Simulation summary

1. NiSi$_9$ in R$\bar{3}$m: r²SCAN volume of the conventional unit cell (hexagonal axes) 1103 Å³, number of formula units Z 6
2. WNbS2Te2 in P3m1: rVV10 volume of the conventional unit cell 139.7 Å³, number of atoms in the cell 6